Compound & Symmetry & Functional & Volume of the conventional unit cell (8 atoms) [Å³] \\
\hline
BeO & Fm-3m & PET-OMAD-S (machine-learned potential) & 47.48 \\